crystal & symmetry & method & mean ε2 of the transitions between bands from 800 to 2500 nm & mean absorption of a small sphere in water from 700 to 1350 nm [μm² per μm³] & mean absorption of a small sphere in water from 400 to 700 nm [μm² per μm³] \\
\hline
rhombohedral Bi17 Te2 & #166 & r²SCAN+rVV10 & 52.2 & 1.9 & 7.4 \\
tetragonal B2 C1 La1 Pt2 & #139 & DFT-r2SCAN & 12.4 & 8.7 & 16.0 \\